{"compound": "a-La0.1818Si0.1818O0.6364", "system": "Al(i)", "method": "hybrid DFT (HSE06)", "remark": "this method failed its lab check; a learned potential made the glass", "standard deviation over sites of the +3/+2 transition level above the valence band edge [eV]": 0.29, "standard deviation over sites of the +2/+1 transition level above the valence band edge [eV]": 0.64, "standard deviation over sites of the +3/+1 transition level above the valence band edge [eV]": 0.39}
{"compound": "a-Al0.4O0.6", "system": "P(Al)", "method": "hybrid DFT (HSE06)", "remark": "this method failed its lab check; a learned potential made the glass", "standard deviation over sites of the +2/+1 transition level above the valence band edge [eV]": 0.53, "standard deviation over sites of the +1/0 transition level above the valence band edge [eV]": 0.46, "standard deviation over sites of the 0/-1 transition level above the valence band edge [eV]": 0.34, "standard deviation over sites of the +2/0 transition level above the valence band edge [eV]": 0.21}